First-principles data

- tetragonal TaMnIr₆ (P4/mmm): PBEsol unit cell volume 113.0 Å³, number of atoms in the cell 8
- rhombohedral Ru (R-3m): PET-OMAD-S (machine-learned potential) unit cell volume (hexagonal axes, 9 atoms) 120.0 Å³
- trigonal Cs₃BiSbBr₉ (P3m1): PBEsol unit cell volume (14 atoms) 524.1 Å³
- rutile HfO₂: r2SCAN+U unit cell volume (6 atoms) 75.36 Å³